Calculated properties

Calculations on InAsS [P2_1/m] (uniaxial strain ε = +0.8% along [100]) with PBEsol yield an E(ε) − E(0) of 0.254 meV atom⁻¹ and a σ (uniaxial, tension positive) of 0.510 GPa.

Calculations on the lanthanum iron fluoride LaFeF6 [Fm-3m] ((110) biaxial strain, ε = +0.8%) with PET-OMat-S (machine-learned potential) yield an E(ε) − E(0) of 0.867 meV atom⁻¹ and an average in-plane stress (tensile positive) of 0.872 GPa.

Calculations on triclinic Mg2V2O7 (uniaxial strain ε = +1.6% along [100]) with r2SCAN yield an E(ε) − E(0) of 1.128 meV atom⁻¹ and a σ (uniaxial, tension positive) of 1.864 GPa.

Calculations on the cesium thallium chloride Cs2TlCl3 [Immm] ((001) biaxial strain, ε = +0.75%) with SCAN+rVV10 yield an E(ε) − E(0) of 0.264 meV atom⁻¹ and an average in-plane stress (tensile positive) of 0.202 GPa.